strontium cadmium antimonide SrCd<sub>2</sub>Sb<sub>2</sub> (P-3m1, #164); DFT-PBE; conventional cell volume 156.9 Å³; number of formula units Z 1
potassium samarium erbium selenide K₃Sm₂ErSe₆ (#12); r2SCAN+rVV10; conventional cell volume (24 atoms) 697.4 Å³